Calculated properties

* SbAsSe3 (P21/c): r²SCAN+rVV10 magnetic moment 0.0 μ_B/atom